[r²SCAN+U] Cr₂P₄O₁₃ (space group P2₁/c, No. 14): phonon mean free path at 50% cumulative lattice thermal conductivity at 600 K (BTE, r2SCAN+U) = 12.4 nm, Γ_4ph/Γ_total of heat-carrying phonons at 600 K (r2SCAN+U, BTE) = 28.5 %
[r²SCAN with HSE06 band edges] TiSrO₃ (space group Imma, No. 74), Ni atom occupying a Ti lattice site (Ni_{Ti}) (remark: further charges may be stable; By its imaginary polar vibration the perfect crystal would distort at 0 K, and these numbers are for the undistorted form): (−2/0) defect level above the top of the valence band = 1.43 eV, (−2/0) defect level below the bottom of the conduction band = 1.95 eV